Calculated properties

CsAgBiCl₆ (#5) was studied in r2SCAN+rVV10, where its effective mass of electrons equals 36.00 m_0.
C₁₈H₁₆ClN₂OP (#2) was studied in r2SCAN+rVV10, where its effective mass of electrons equals 12.00 m_0.
CsRbH₂S₂ (#6) was studied in PBEsol, where its effective mass of electrons equals 0.38 m_0.
Within r2SCAN+rVV10, C9H8N2S (P43) is found to have an effective mass of electrons of 7.20 m_0.
Ca₃SiO (#74) was studied in r2SCAN, where its effective mass of electrons equals 0.14 m_0.
MnVO4 (C2/m) was studied in r2SCAN+U, where its effective mass of electrons equals 1.10 m_0.
C₁₀H₄N₂S₂ (#2) was studied in r2SCAN+rVV10, where its effective mass of electrons equals 2.80 m_0.
Within r2SCAN+rVV10, CePI (#12) is found to have an effective mass of electrons of 1.70 m_0.
Within r2SCAN+rVV10, K₃TlU₂Te₆ (#12) is found to have an effective mass of electrons of 46.00 m_0.
NaCaIrH6 (P42/mmc) was studied in LDA (remark: doubtful), where its effective mass of electrons equals 0.51 m_0.
Within r2SCAN, Ba2MnS3F2 (Pnma) is found to have an effective mass of electrons of 11.00 m_0.
Within PBEsol, Cd₃Zn₅S₆Te₂ (#156) (remark: doubtful: the gap is so narrow that the bands may be inverted) is found to have an effective mass of electrons of 0.10 m_0.
MgB4 (Pnma) (+2.4% biaxial strain in the (100) plane) was studied in GLLB-SC, where its effective mass of electrons equals 0.46 m_0.
Within PBEsol, Ba₂SrAs₂O₈ (#166) is found to have an effective mass of electrons of 0.41 m_0.
Ag₂P₃ (#12) was studied in r2SCAN, where its effective mass of electrons equals 0.24 m_0.
K₃AlF₆ (#139) was studied in rSCAN, where its effective mass of electrons equals 0.60 m_0.
Be2Al2Si2P5N (P1) was studied in r2SCAN, where its effective mass of electrons equals 0.48 m_0.
Within BEEF-vdW, MnCr₂SnO₆ (#146) is found to have an effective mass of electrons of 1.66 m_0.
Within r2SCAN, Tl₂Cu₃RuF₁₂ (#12) is found to have an effective mass of electrons of 5.00 m_0.
Within PBEsol, Ac2SeTeBr2 (P-3m1) is found to have an effective mass of electrons of 0.29 m_0.
Within r2SCAN+rVV10, C10H20MoN2O2 (P-1) is found to have an effective mass of electrons of 46.00 m_0.
Within PBEsol, Li2NbVTe4 (P-6m2) is found to have an effective mass of electrons of 0.96 m_0.
Within r2SCAN+rVV10, CsCeSe₂ (#194) is found to have an effective mass of electrons of 11.00 m_0.
C₁₀H₁₆N₂Se₂ (#2) (at a pressure of 1 GPa) was studied in vdW-DF2 (remark: doubtful), where its effective mass of electrons equals 1.40 m_0.
Ca3O2(SO4) (Cmc21) was studied in r2SCAN, where its effective mass of electrons equals 0.55 m_0.
C₁₁H₁₈BNO₅ (#4) was studied in r2SCAN+rVV10, where its effective mass of electrons equals 2.80 m_0.
Within r2SCAN+rVV10, C10H8Dy2N4O14S (C2/c) is found to have an effective mass of electrons of 6.80 m_0.
Within PBEsol, Ca₂Nb₂O₇ (#12) (remark: doubtful) is found to have an effective mass of electrons of 2.41 m_0.
NaTi₂O₂(AsO₄) (#15) was studied in r2SCAN, where its effective mass of electrons equals 4.90 m_0.
Within HSE06, Sr₃CaHg₂Ge₂ (#115) (remark: doubtful: the gap is so narrow that the bands may be inverted) is found to have an effective mass of electrons of 0.09 m_0.
Within r2SCAN, Ba₃CdPtO₆ (#167) is found to have an effective mass of electrons of 3.10 m_0.
Within r2SCAN, Cs2CeTe3O12 (R-3m) is found to have an effective mass of electrons of 1.80 m_0.